{"formula": "Be4CdTe5", "sg": "I-4m2, #119", "case": "under uniaxial strain of +1.6% in the [001] direction, other dimensions fixed", "xc": "M11-L", "remark": "doubtful: the k-points may have missed a band edge, or a crossing of bands", "calculated band-gap energy [eV]": 2.54}